C7H11ClN2O2S in P-1, No. 2 by r²SCAN+rVV10 shifted to the HSE06 gap → index of refraction at 39° to the b-axis for a wavelength of 589 nm 1.56, n (λ = 589 nm, E at 23° to c) 1.88, index of refraction at 41° to the a-axis for a wavelength of 589 nm 1.92